According to PET-OMAD-S (machine-learned potential), HfSnSi2O8 (C2/m) has a volume of the unit cell (Z = 2) of 240.4 Å³.

At the BEEF-vdW level, Ba2N2Cl (C2/c) shows a volume of the unit cell of 491.1 Å³, a number of formula units Z of 4 and a volume per atom of 24.55 Å³.

According to MACE-MPA-0 (machine-learned potential), Ge3C (P-6m2) has a volume of the unit cell of 146.4 Å³ and a number of formula units Z of 2.

According to GGA-PBEsol, B19 PtMo has a volume of the unit cell (4 atoms) of 59.50 Å³ and a volume per atom of 14.88 Å³.

At the GGA-PBE level, BAl2P2As (I-4m2) shows a volume of the unit cell of 221.2 Å³, a number of atoms in the cell of 12 and a volume per atom of 18.43 Å³.

According to GGA-PBE, zincblende InSb has a volume of the unit cell of 292.2 Å³ and a number of atoms in the cell of 8.

According to PET-OMat-S (machine-learned potential), B2 MnV has a volume of the unit cell of 23.71 Å³ and a number of atoms in the cell of 2.

According to r²SCAN+D3(BJ)-ATM, Al4BP5 (R3m) has a volume of the unit cell (hexagonal axes, 30 atoms) of 560.3 Å³ and a volume per atom of 18.68 Å³.